Mg3Mn2Ga7 in C2/c by r2SCAN → convex hull distance ΔE_hull 70 meV atom⁻¹, cohesive energy of the solid 2.74 eV/atom, DOS at the Fermi level 0.41 per eV per atom, unrenormalized Sommerfeld coefficient γ0 11.6 mJ/(mol K²), density ρ 5.29 g cm⁻³
ScMo2 in Fd-3m by r2SCAN → convex hull distance ΔE_hull 22 meV atom⁻¹, cohesive energy of the solid 5.07 eV/atom, DOS at the Fermi level 1.01 per eV per atom, unrenormalized Sommerfeld coefficient γ0 7.14 mJ/(mol K²), density ρ 7.24 g cm⁻³
NiIr3 in P-6m2 by r2SCAN → convex hull distance ΔE_hull 86 meV atom⁻¹, cohesive energy of the solid 6.43 eV/atom, DOS at the Fermi level 1.10 per eV per atom, unrenormalized Sommerfeld coefficient γ0 10.32 mJ/(mol K²), density ρ 19.53 g cm⁻³, SOC-corrected formation energy 0.066 eV/atom
Mg2Cu2Ga3 in C2/m by r2SCAN → convex hull distance ΔE_hull 33 meV atom⁻¹, cohesive energy of the solid 2.99 eV/atom, DOS at the Fermi level 0.24 per eV per atom, unrenormalized Sommerfeld coefficient γ0 3.99 mJ/(mol K²), density ρ 5.69 g cm⁻³